First-principles data

Formula	System	Theory	Theoretical band gap [eV]
B2 potassium hydride	-2.4% equibiaxial strain in (001)	HSE06	3.2